Simulation summary

PBEsol+DMFT run on Pt2Pd2Ni5 (space group C2/m), (0 0 1) face, 11.0 Å film finished: Sommerfeld coefficient γ = 126.99 mJ/(mol K²)
r²SCAN run on TmMn6Ge6 (space group P6/mmm) finished: energy above the convex hull = 11 meV atom⁻¹, density of states at the Fermi level = 0.24 per eV per atom, γ_bare = 7.4 mJ/(mol K²), ρ_calc = 8.28 g/cc, net magnetic moment excluding 4f moments = 0.00 μB per formula unit
r²SCAN run on Cr2CoPt9 (space group P4/mmm) finished: energy above the convex hull = 0.0 meV atom⁻¹, E_coh = 5.50 eV/atom, density of states at the Fermi level = 1.06 per eV per atom, γ_bare = 30.1 mJ/(mol K²), ρ_calc = 18 g/cc, SOC-corrected formation energy = -0.252 eV/atom
r²SCAN run on Sr2Mn12As7 (space group P-6) finished: energy above the convex hull = 96 meV atom⁻¹, E_coh = 3.48 eV/atom, density of states at the Fermi level = 0.49 per eV per atom, γ_bare = 24.4 mJ/(mol K²), ρ_calc = 6.15 g/cc
r²SCAN run on Fr2TlF3 (space group Cmcm) finished: heat capacity at 50 K and constant volume = 87.0 J/(mol K), heat capacity at 100 K and constant volume = 122.4 J/(mol K), heat capacity at 200 K and constant volume = 141.0 J/(mol K), heat capacity at 298 K and constant volume = 145.8 J/(mol K), heat capacity at 600 K and constant volume = 148.8 J/(mol K), heat capacity at 1000 K and constant volume = 149.4 J/(mol K)
r²SCAN run on Ta6W5Ir (space group Immm) finished: energy above the convex hull = 18 meV atom⁻¹, E_coh = 8.13 eV/atom, density of states at the Fermi level = 0.43 per eV per atom, γ_bare = 12.1 mJ/(mol K²), ρ_calc = 18.26 g/cc, SOC-corrected formation energy = -0.245 eV/atom
r²SCAN run on LaCu4Ga8 (space group I4/mmm) finished: energy above the convex hull = 77 meV atom⁻¹, E_coh = 3.48 eV/atom, density of states at the Fermi level = 0.31 per eV per atom, γ_bare = 9.4 mJ/(mol K²), ρ_calc = 7.70 g/cc
r²SCAN run on Ti13Nb3 (space group Amm2) finished: energy above the convex hull = 65 meV atom⁻¹, E_coh = 4.95 eV/atom, density of states at the Fermi level = 1.20 per eV per atom, γ_bare = 45.4 mJ/(mol K²), ρ_calc = 5.29 g/cc